Calculated properties

Calculations on the point defect N$_{\mathrm{O}}$ in akimotoite (magnesium metasilicate) [R-3] with r²SCAN with HSE06 band edges yield a (+3/+2) CTL below the CBM of 7.57 eV, a (+2/0) CTL above the VBM of 1.63 eV, a (+2/0) CTL below the CBM of 6.51 eV, an acceptor ionization energy (0/-1) of 3.32 eV and a (0/-1) CTL below the CBM of 4.82 eV. With r²SCAN with HSE06 band edges, we obtain for interstitial Hf in HfTiO4 [P-1] (remark: further charges may be stable) a (+4/+3) CTL below the CBM of 1.60 eV. With r²SCAN with HSE06 band edges, we obtain for the point defect Mg$_{\mathrm{In}}$ in Ba$_{2}$InGaO$_{5}$ [Imma] (remark: further charges may be stable) a (0/-1) CTL below the CBM of 2.39 eV. With r²SCAN with HSE06 band edges, we obtain for the point defect Cl$_{\mathrm{O}}$ in Ba$_{4}$Sb$_{6}$O$_{19}$ [I23] (site 2a at 0 0 0) (remark: further charges may be stable) a donor ionization energy (+1/0) of 0.05 eV.